Computed values

| Compound | Symmetry | Functional | Result |
|---|---|---|---|
| ThBeC | Cmcm, no. 63 | rev-vdW-DF2 | unit-cell volume (12 atoms) 197.6 Å³ |
| La3ScO6 | R-3, no. 148 | SevenNet-l3i5 (machine-learned potential) | unit-cell volume (hexagonal axes) 1005 Å³; number of atoms in the cell 60; volume per atom 16.74 Å³ |
| NbNi4 | I4/m, no. 87 | DFT-PBE | unit-cell volume (10 atoms) 121.7 Å³ |
| Al3P2As | P63mc | DFT-r2SCAN | unit-cell volume (12 atoms) 255.7 Å³; volume per atom 21.31 Å³ |